First-principles data

Crystal & Space group & Method & Conventional cell volume [Å³] & Number of formula units Z \\
\hline
YAlGa₆N₈ & C2/m & GFN1-xTB (tight binding) & 343.5 & 2 \\